formula	space group	functional	result
TiMoCo6	Pmm2	PET-OMat-S (machine-learned potential)	cell volume V (Z = 1) 92.55 Å³; volume per atom 11.57 Å³
RuGa2	Fddd	PET-OMAD-S (machine-learned potential)	cell volume V (24 atoms) 332.3 Å³
Ca4N2HI	R-3m	LDA	cell volume V (hexagonal axes) 435.7 Å³; number of formula units Z 3
cubic perovskite CsGeBr3	-	LDA	cell volume V 157.7 Å³; number of formula units Z 1
Co5Si	Cmmm	MACE-MPA-0 (machine-learned potential)	cell volume V 128.7 Å³; number of formula units Z 2
zinc-blende CdS	F-43m	PBEsol	cell volume V (Z = 4) 197.6 Å³
CsYHgSe3	Cmcm	PET-OMAD-S (machine-learned potential)	cell volume V (24 atoms) 727.8 Å³
YMgTl	P-62m	PBE	cell volume V 231.8 Å³; number of formula units Z 3
BaAuAgSnGe	C2	r2SCAN	cell volume V (Z = 2) 247.9 Å³
KNa2IrO4	I-4	r2SCAN	cell volume V (16 atoms) 238.2 Å³
InCuO	P4_322	PBEsol	cell volume V 213.3 Å³; number of atoms in the cell 12
AgTe2Se	I4mm	r2SCAN+rVV10	cell volume V 205.4 Å³; number of formula units Z 2; volume per atom 25.68 Å³